Computed values

## Zr4InB2S (P-6m2)
SevenNet-0 (machine-learned potential) results
bulk modulus: 117 GPa